DFT results

According to r2SCAN+rVV10, C16H13ClINO [P-1] has an energy above hull of 250 meV/atom, a cohesive energy of 5.02 eV/atom, a density of 1.83 g/cm³ and a formation energy with spin-orbit coupling of -0.047 eV/atom.
According to r2SCAN, Rb2SF6 [Fm-3m] has an energy above hull of 69 meV/atom, a cohesive energy of 3.31 eV/atom and a density of 3.41 g/cm³.
According to r2SCAN+rVV10, RuCsS2 [C2/m] has an energy above hull of 66 meV/atom, a cohesive energy of 4.24 eV/atom and a density of 4.53 g/cm³.
According to r2SCAN, SrGdO(BO3) [Pnma] has an energy above hull of 0.0 meV/atom, a cohesive energy of 6.64 eV/atom and a density of 5.40 g/cm³.
According to r2SCAN+rVV10, TbKTe4 [P4/nbm] (remark: 4f levels left out) has an energy above hull of 0.0 meV/atom, a density of 5.85 g/cm³ and a formation energy with spin-orbit coupling of -1.100 eV/atom.
According to r2SCAN+rVV10, MgCs6Br8 [Fm-3m] has an energy above hull of 78 meV/atom, a cohesive energy of 3.15 eV/atom and a density of 3.45 g/cm³.
At the r2SCAN level, K4Zn3SnF12 [Im-3m] shows an energy above hull of 77 meV/atom, a cohesive energy of 3.81 eV/atom, a density of 3.90 g/cm³ and a formation energy with spin-orbit coupling of -2.726 eV/atom.
At the r2SCAN level, NpUO5 [C2/c] shows an energy above hull of 38 meV/atom, a cohesive energy of 6.83 eV/atom, a density of 8.20 g/cm³ and a formation energy with spin-orbit coupling of -3.429 eV/atom.
At the r2SCAN+rVV10 level, UAc2KS6 [R3] shows an energy above hull of 111 meV/atom, a cohesive energy of 5.33 eV/atom, a density of 5.10 g/cm³ and a formation energy with spin-orbit coupling of -2.028 eV/atom.
According to r2SCAN, RuTlCsF6 [Imm2] has an energy above hull of 36 meV/atom, a cohesive energy of 3.90 eV/atom, a density of 4.81 g/cm³ and a formation energy with spin-orbit coupling of -2.286 eV/atom.
At the r2SCAN level, V2PaRbO8 [P-3m1] shows an energy above hull of 0.0 meV/atom, a cohesive energy of 6.20 eV/atom, a density of 3.94 g/cm³ and a formation energy with spin-orbit coupling of -2.942 eV/atom.
At the r2SCAN level, CaPbB2O6 [R-3] shows an energy above hull of 0.0 meV/atom, a cohesive energy of 5.79 eV/atom, a density of 5.19 g/cm³ and a formation energy with spin-orbit coupling of -2.327 eV/atom.